First-principles data

crystal  symmetry  theory  remark  result
BiCuOSe₂Sr  P2₁/m, No. 11  r²SCAN with spin–orbit coupling  The undoped crystal's own electrons and holes change the coefficient by 10 μV/K or more up to 10¹⁸ per cm³ at 600 K and up to 10¹⁹ at 900 K, and the second set's often at heavier doping and lower temperature too. Those values, of which some even have their sign reversed, hang on the gap, and on giving electrons and holes the same relaxation time. r2SCAN usually makes a gap too narrow. HSE06 gives these bands a gap of 1.40 eV  undoped Seebeck coefficient (best conducting, 600 K) -534 μV/K; undoped Seebeck coefficient (best conducting, 900 K) -362 μV/K; undoped Seebeck coefficient (second, 600 K) -65 μV/K; undoped Seebeck coefficient (second, 900 K) 11 μV/K; undoped Seebeck coefficient (third, 600 K) 478 μV/K; undoped Seebeck coefficient (third, 900 K) 452 μV/K
SbScSe₃  R3m, No. 160  r²SCAN with spin–orbit coupling  The undoped crystal's own electrons and holes change the coefficient by 10 μV/K or more up to 10¹⁸ per cm³ at 900 K, and the second set's often at heavier doping and lower temperature too. Those values hang on the gap, and on giving electrons and holes the same relaxation time. r2SCAN usually makes a gap too narrow. HSE06 gives these bands a gap of 0.98 eV  undoped Seebeck coefficient (600 K) 162 μV/K; undoped Seebeck coefficient (900 K) 137 μV/K
CuPt-ordered AlAs₂Ga  -  r²SCAN with spin–orbit coupling  -  undoped Seebeck coefficient (900 K) -418 μV/K
BiInS₃  P2₁/m, No. 11  HSE06 with spin–orbit coupling  -  undoped Seebeck coefficient (900 K) -214 μV/K
Ag₂GeSe₄Sr  I222, No. 23  r²SCAN with spin–orbit coupling  The undoped crystal's own electrons and holes change the coefficient by 10 μV/K or more up to 10¹⁹ per cm³ at 600 K and up to 10¹⁹ at 900 K, and the second set's often at heavier doping and lower temperature too. Those values hang on the gap, and on giving electrons and holes the same relaxation time. r2SCAN usually makes a gap too narrow. HSE06 gives these bands a gap of 0.73 eV  undoped Seebeck coefficient (300 K) 22 μV/K; undoped Seebeck coefficient (600 K) -5 μV/K; undoped Seebeck coefficient (900 K) -6 μV/K
BiSr₂  I4/mmm, No. 139  HSE06 with spin–orbit coupling  -  undoped Seebeck coefficient (600 K) -15 μV/K; undoped Seebeck coefficient (900 K) -26 μV/K
GaLi  Fd3̄m, No. 227  HSE06 with spin–orbit coupling  -  undoped Seebeck coefficient (300 K) -2 μV/K; undoped Seebeck coefficient (600 K) 1 μV/K; undoped Seebeck coefficient (900 K) 1 μV/K
AgBiSr  P6₃/mmc, No. 194  r²SCAN with spin–orbit coupling  The undoped crystal's own electrons and holes change the coefficient by 10 μV/K or more up to 10¹⁹ per cm³ at 300 K, up to 10²⁰ at 600 K and up to 10²⁰ at 900 K, and the second set's often at heavier doping and lower temperature too. Those values, of which some even have their sign reversed, hang on the overlap, and on giving electrons and holes the same relaxation time. r2SCAN can close a real gap  undoped Seebeck coefficient (a, 300 K) -52 μV/K; undoped Seebeck coefficient (a, 600 K) -76 μV/K; undoped Seebeck coefficient (a, 900 K) -86 μV/K; undoped Seebeck coefficient (c, 300 K) -36 μV/K; undoped Seebeck coefficient (c, 600 K) -34 μV/K